Formula	Symmetry	Method	Result
Y3HfCo8	R3m, rhombohedral	r²SCAN	absolute value of the spin moment μ_S at the Y site (SOC included) 0.29 μ_B; absolute value of the spin moment μ_S at the Hf site (SOC included) 0.39 μ_B; total spin moment M_spin with spin–orbit coupling (SOC) 7.98 μB per formula unit
CsNp(AsO4)2	P-3, trigonal	r²SCAN	absolute value of the spin moment μ_S at the Np site (SOC included) 1.61 μ_B; total spin moment M_spin with spin–orbit coupling (SOC) 1.78 μB per formula unit
CsNpF6	R-3, rhombohedral	r2SCAN+U	absolute value of the spin moment μ_S at the Np site (SOC included) 1.66 μ_B; total spin moment M_spin with spin–orbit coupling (SOC) 1.88 μB per formula unit
Mn2Co2IrPtGa2	P-4m2, tetragonal	r²SCAN	absolute value of the spin moment μ_S at the Mn site (SOC included) 3.46 μ_B; absolute value of the spin moment μ_S at the Co site (SOC included) 1.40 μ_B; absolute value of the spin moment μ_S at the Pt site (SOC included) 0.18 μ_B; total spin moment M_spin with spin–orbit coupling (SOC) 9.50 μB per formula unit
CeHfF7	P21, monoclinic	r2SCAN+U	absolute value of the spin moment μ_S at the Ce site (SOC included) 0.93 μ_B; total spin moment M_spin with spin–orbit coupling (SOC) 0.99 μB per formula unit
GdTa3O9	P-1	r²SCAN	absolute value of the spin moment μ_S at the Gd site (SOC included) 6.84 μ_B
ReOCl4	P21/c, monoclinic	r2SCAN+rVV10	absolute value of the spin moment μ_S at the Re site (SOC included) 0.28 μ_B
FePdAu	C2/m, monoclinic	r²SCAN	absolute value of the spin moment μ_S at the Fe site (SOC included) 3.28 μ_B; absolute value of the spin moment μ_S at the Pd site (SOC included) 0.31 μ_B; total spin moment M_spin with spin–orbit coupling (SOC) 3.58 μB per formula unit
TaCoIrPt	Pmmm, orthorhombic	r²SCAN	absolute value of the spin moment μ_S at the Co site (SOC included) 1.57 μ_B
AgPuF5	C2/c, monoclinic	r²SCAN	absolute value of the spin moment μ_S at the Pu site (SOC included) 3.33 μ_B; total spin moment M_spin with spin–orbit coupling (SOC) 3.84 μB per formula unit
CrAsTe	Pca21, orthorhombic	r²SCAN	absolute value of the spin moment μ_S at the Cr site (SOC included) 2.99 μ_B; absolute value of the spin moment μ_S at the As site (SOC included) 0.16 μ_B; total spin moment M_spin with spin–orbit coupling (SOC) 3.00 μB per formula unit
CuPdPtS4	Imma, orthorhombic	r²SCAN	absolute value of the spin moment μ_S at the Pd site (SOC included) 0.27 μ_B
Sc12Fe6Bi	Im-3, cubic	r²SCAN	absolute value of the spin moment μ_S at the Sc site (SOC included) 0.20 μ_B; absolute value of the spin moment μ_S at the Fe site (SOC included) 1.97 μ_B; total spin moment M_spin with spin–orbit coupling (SOC) 7.06 μB per formula unit
roubaultite (Cu2U3O8(CO3)2(OH)2·4H2O)	-	r2SCAN+U+rVV10	absolute value of the spin moment μ_S at the Cu site (SOC included) 0.75 μ_B; total spin moment M_spin with spin–orbit coupling (SOC) 2.00 μB per formula unit
Mg4VPt15	P4/mmm	r²SCAN	absolute value of the spin moment μ_S at the V site (SOC included) 1.07 μ_B
CoI2·2H2O	P-1, triclinic	r2SCAN+U+rVV10	absolute value of the spin moment μ_S at the Co site (SOC included) 2.53 μ_B
MnZrI6	P-31c, trigonal	r2SCAN+U+rVV10	absolute value of the spin moment μ_S at the Mn site (SOC included) 4.60 μ_B
MgPuN2	C2/m, monoclinic	r²SCAN	absolute value of the spin moment μ_S at the Pu site (SOC included) 3.39 μ_B
WFe2Pt	P4/mmm, tetragonal	r²SCAN	absolute value of the spin moment μ_S at the Fe site (SOC included) 2.47 μ_B
Na2PaSnTe4	P2/m, monoclinic	r2SCAN+rVV10	absolute value of the spin moment μ_S at the Pa site (SOC included) 0.87 μ_B; total spin moment M_spin with spin–orbit coupling (SOC) 0.95 μB per formula unit
MnAu2Zn5	I4/mmm, tetragonal	r²SCAN	absolute value of the spin moment μ_S at the Mn site (SOC included) 3.56 μ_B
La2MnIr3Si4	P-4m2, tetragonal	r²SCAN	absolute value of the spin moment μ_S at the Mn site (SOC included) 3.39 μ_B
Tl2Y2PaS6	C2/m, monoclinic	r2SCAN+rVV10	absolute value of the spin moment μ_S at the Pa site (SOC included) 0.81 μ_B; total spin moment M_spin with spin–orbit coupling (SOC) 0.93 μB per formula unit
Hf2TiSe4	C2/m, monoclinic	r²SCAN	absolute value of the spin moment μ_S at the Ti site (SOC included) 1.15 μ_B
TlBe2PuF8	P-1, triclinic	r2SCAN+U	absolute value of the spin moment μ_S at the Pu site (SOC included) 4.27 μ_B; total spin moment M_spin with spin–orbit coupling (SOC) 4.86 μB per formula unit
RaVSi2O7	I4/mmm	r2SCAN+U	absolute value of the spin moment μ_S at the V site (SOC included) 0.70 μ_B
FrFeMo2O8	P-3	r2SCAN+U	absolute value of the spin moment μ_S at the Fe site (SOC included) 4.04 μ_B
VNi4Pt3	I4/mmm, tetragonal	r²SCAN	absolute value of the spin moment μ_S at the V site (SOC included) 0.95 μ_B; absolute value of the spin moment μ_S at the Ni site (SOC included) 0.28 μ_B; total spin moment M_spin with spin–orbit coupling (SOC) 0.27 μB per formula unit
Cs2PuCl4F2	C2/m	r2SCAN+U	absolute value of the spin moment μ_S at the Pu site (SOC included) 3.31 μ_B; total spin moment M_spin with spin–orbit coupling (SOC) 3.86 μB per formula unit
MnTe5	Cmmm	r2SCAN+rVV10	absolute value of the spin moment μ_S at the Mn site (SOC included) 4.22 μ_B
K2PuTiTe4	P2/m, monoclinic	r2SCAN+rVV10	absolute value of the spin moment μ_S at the Pu site (SOC included) 4.76 μ_B; absolute value of the spin moment μ_S at the Ti site (SOC included) 1.03 μ_B; total spin moment M_spin with spin–orbit coupling (SOC) 5.87 μB per formula unit
ZrNi8Au3	R3m	r²SCAN	absolute value of the spin moment μ_S at the Ni site (SOC included) 0.42 μ_B; total spin moment M_spin with spin–orbit coupling (SOC) 2.93 μB per formula unit